With optB86b-vdW, we obtain for monoclinic Pd₂TlRbCs₂S₄ (Cm) (remark: doubtful: it includes the strain energy of another functional's geometry) a ΔH_mix relative to CsRbPdS₂ (Imm2) and CsTlPdS₂ (Imm2) of -1.809 meV atom⁻¹.